Simulation summary

[MACE-MPA-0 (machine-learned potential)] Ba2NbSnO6 (I4/m): unit cell volume (Z = 2) = 297.1 Å³, volume per atom = 14.86 Å³
[r²SCAN+rVV10] ScNiAs (P-62m): unit cell volume = 135.3 Å³, number of formula units Z = 3
[r2SCAN] RuIrGeTi (P4mm): unit cell volume = 57.53 Å³, number of atoms in the cell = 4, volume per atom = 14.38 Å³
[PET-OMAD-S (machine-learned potential)] SbB5P6 (Cm): unit cell volume (Z = 2) = 333.3 Å³, volume per atom = 13.89 Å³
[r²SCAN+D3(BJ)] Pb2TiRuO6 (Pm): unit cell volume (10 atoms) = 136.4 Å³
[PET-OMat-S (machine-learned potential)] ordered Cs0.5Rb0.5H (P4/mmm): unit cell volume = 123.2 Å³, number of atoms in the cell = 4, volume per atom = 30.79 Å³
[r2SCAN] Zn3TiO5 (Pc): unit cell volume = 398.9 Å³, number of atoms in the cell = 36
[HISS+SOC] SrLaS2F (P4/nmm): unit cell volume (10 atoms) = 241.5 Å³, volume per atom = 24.15 Å³
[r2SCAN] ordered Ga0.4Al0.6As0.6Sb0.4 (I-4m2): unit cell volume = 507.9 Å³, number of atoms in the cell = 20
[rev-vdW-DF2] ordered SnS0.5Se0.5 (Pmn21): unit cell volume = 207.5 Å³, number of atoms in the cell = 8
[r²SCAN+rVV10] K3As2Br9 (P-3m1): unit cell volume (14 atoms) = 441.6 Å³
[r2SCAN] NaBiS2 (sodium bismuth sulfide) (Fdd2): unit cell volume (32 atoms) = 771.2 Å³
[PBE+D3(BJ)] matlockite-type BaFI: unit cell volume = 176.1 Å³, number of atoms in the cell = 6, volume per atom = 29.35 Å³
[PET-OMat-S (machine-learned potential)] ZrTiVN3 (P3m1): unit cell volume = 61.14 Å³, number of atoms in the cell = 6
[r²SCAN+U] TlNi15CrSi7O32 (R3m): unit cell volume (hexagonal axes, 168 atoms) = 1623 Å³
[r2SCAN] MgSc3O (Pm-3m): unit cell volume = 89.86 Å³, number of formula units Z = 1, volume per atom = 17.97 Å³
[PBEsol] Al3PSb2 (I-4m2): unit cell volume (Z = 2) = 312.9 Å³
[r2SCAN] NaCl-type chromium monotelluride: unit cell volume (Z = 4) = 188.7 Å³
[r2SCAN] TaV3N4 (Cmm2): unit cell volume = 146.0 Å³, number of formula units Z = 2, volume per atom = 9.126 Å³
[r2SCAN] La(OH)Se (P21/m): unit cell volume (Z = 2) = 158.2 Å³
[r²SCANh] Rb6Si10O23 (Amm2): unit cell volume = 1223 Å³, number of formula units Z = 2, volume per atom = 15.68 Å³
[HSE06] MgY2 (I4/mmm): unit cell volume = 178.9 Å³, number of formula units Z = 2, volume per atom = 29.81 Å³
[r2SCAN] ZrPtAl (P-62c): unit cell volume (Z = 6) = 319.0 Å³
[r²SCAN+rVV10] LuSCl (Pmmn): unit cell volume (6 atoms) = 150.5 Å³, volume per atom = 25.08 Å³
[PBE] Sm3Ni2Hg2 (Pnma): unit cell volume = 641.2 Å³, number of formula units Z = 4, volume per atom = 22.90 Å³
[r2SCAN] Mg3IrCu2 (P-3m1): unit cell volume = 179.4 Å³, number of atoms in the cell = 12
[r2SCAN] Rb2BaOs2O7 (I4/mmm): unit cell volume = 349.7 Å³, number of formula units Z = 2
[r2SCAN] PrAgAs2 (Pnma): unit cell volume (Z = 4) = 356.6 Å³, volume per atom = 22.29 Å³
[r2SCAN] Sn2AlTaO6 (R-3): unit cell volume (hexagonal axes) = 361.4 Å³, number of atoms in the cell = 30
[PBEsol] Co5Pt2 (C2/m): unit cell volume (14 atoms) = 167.5 Å³
[vdW-DF-C09] ZnTi2Te4 (C2/m): unit cell volume (Z = 2) = 341.2 Å³
[HSE06] Ti6AlSnC2 (Fm-3m): unit cell volume (Z = 4) = 582.4 Å³